{"formula": "Cu2NbO4F", "sg": "Cmc2_1", "xc": "r²SCAN", "unit cell volume [Å³]": 393.0, "number of atoms in the cell": 32}
{"formula": "stannite-type CCdTS", "xc": "r²SCAN", "unit cell volume (16 atoms) [Å³]": 339.1}